| formula | symmetry | theory | result |
|---|---|---|---|
| Mg₂VO₃ | Immm | r2SCAN+U | effective mass of holes in the a direction 5.5 m_0; mh* (∥ b) 6.7 m_0; hole effective mass along the c axis 13 m_0 |
| AuRuF₆ | C2/m | r2SCAN+rVV10 | hole effective mass at 8° from [101̄] 1.2 m_0; mh* (∥ b) 3.1 m_0; hole effective mass at 20° from [101] 7.8 m_0 |
| K₄Tl₃MnO₈ | C2/m | DFT-r2SCAN | hole mass 4° off the c-axis 3.2 m_0; mh* (∥ b) 3.4 m_0; m* of holes at 4° from the normal to (100) 31 m_0 |
| C₁₁H₁₄O₂S | P2₁ | r2SCAN+rVV10 | mh* (∥ b) 25 m_0 |